First-principles data

Compound, Space group, Functional, Remark, B/G ratio, Longitudinal wave velocity [km s⁻¹], Transverse wave speed c_T [km s⁻¹], Mean sound speed [km s⁻¹], Debye temperature [K], "κ_L,min [W/m·K]"
Y2Ta2C3, "C2/m, No. 12", DFT-r2SCAN, "metallic, and in good metals electrons carry most of the heat", 1.70, 5.64, 3.24, 3.60, 428, 1.1